DFT results

## orthorhombic BaCdPo2(017) slab (Pnma)
r2SCAN+rVV10 results
specific surface energy: 0.48 J/m²

## orthorhombic AgZnGaTe3(150) slab (C2221)
r2SCAN+rVV10 results
specific surface energy: 0.49 J/m²

## Nd2AuP2O (C2/m), (40-3) surface, ending in P over O
DFT (r2SCAN) results
specific surface energy: 0.77 J/m²

## tetragonal FeSb2O6(112) slab (P42/mnm)
DFT (r2SCAN) results
specific surface energy: 0.92 J/m²

## monoclinic Mn22RuB6(110) slab (Cm)
DFT (r2SCAN) results
specific surface energy: 1.85 J/m²

## monoclinic Sr7PbTa16O48(021) slab (Cm)
DFT (r2SCAN) results
specific surface energy: 1.26 J/m²

## tetragonal Ga2SiS(102) slab (I-42d)
DFT (r2SCAN) results
specific surface energy: 0.82 J/m²

## triclinic Y4Al4O11(001) slab (P1)
DFT (r2SCAN) results
remark: may be polar
specific surface energy: 1.79 J/m²

## trigonal SrCaMn2Bi2H2(01-11) slab (P3m1)
DFT (r2SCAN) results
specific surface energy: 0.52 J/m²

## Ca3SiO4Br2 (P-1), (110) surface, 8.8 Å film
MACE-MPA-0 (machine-learned potential) results
specific surface energy: 0.62 J/m²

## orthorhombic CaAgAs(410) slab (Pnma)
DFT (r2SCAN) results
specific surface energy: 0.73 J/m²

## hexagonal Ru2IrCo(11-20) slab (P-6m2), 6.7-Å-thick slab
DFT (PBEsol) results
specific surface energy: 3.46 J/m²